Computed values

Compound	Space group	System	Theory	Remark	Result
ScPtCuIn	F-43m, no. 216	-	MACE-MPA-0 (machine-learned potential)	-	shear modulus (VRH average) 34.31 GPa; isotropic Young's modulus in the Voigt–Reuss–Hill (VRH) scheme 93.06 GPa; c11 124.3 GPa; c12 99.38 GPa; c44 65.65 GPa; νH 0.356
HgMnGeS3	Cmcm, no. 63	-	r2SCAN	-	net spin moment 0.00 μB/atom
bismuth selenide (0001) (R-3m)/Cu2CdGeTe4(110) (I-42m) interface	-	-	r2SCAN+rVV10	-	W_sep 0.28 J/m2; minimum distance across the interface d_min 2.38 Å
LuCrO4	I4_1/amd, no. 141	(110) surface plane, 4.9 Å film	PBEsol	-	surface energy per unit area 0.79 J/m2
BaSrRu2O8	R-3, no. 148	-	r2SCAN	-	K/G 3.06; P-wave velocity VP 3.69 km/s; speed of sound (transverse waves) 1.76 km/s; mean acoustic wave velocity 1.98 km/s; ΘD 233 K; minimum lattice thermal conductivity κ_min 0.62 W/m-K
SbB3O6	C2, no. 5	-	HSE06	-	calculated smallest direct gap 5.83 eV
MgSnAsP	Cc, no. 9	hole transport	HSE06 with spin–orbit coupling	-	maximum power factor per unit relaxation time (PF/τ) at 300 K 10 ×10¹⁰ W/(m K² s); maximum power factor per unit relaxation time (PF/τ) at 600 K 34 ×10¹⁰ W/(m K² s); maximum power factor per unit relaxation time (PF/τ) at 900 K 60 ×10¹⁰ W/(m K² s)
CsCl-type potassium fluoride	-	(110) surface plane, 11.2 Å film	r2SCAN	-	surface energy per unit area 0.38 J/m2
Cs3ZnH5	I4/mcm	Cu on Zn's site, in equilibrium with the phases into which the crystal would decompose	r2SCAN with HSE06 band edges	-	defect formation energy with EF halfway between the VBM and CBM 1.09 eV
CuCrHfS4	P2/m, no. 10	-	r2SCAN	-	ΔHf -1.17 eV per atom
wurtzite magnesium selenide	-	Al replacing Mg (AlMg), in the growth that favours it most	r2SCAN+rVV10 with HSE06 band edges	further charges may be stable	E_form at the VBM (q = +1) -2.13 eV; E_form at the VBM (q = -1) 5.14 eV
CaVNiP2	I-4m2, no. 119	-	r2SCAN	-	bulk elastic modulus 72 GPa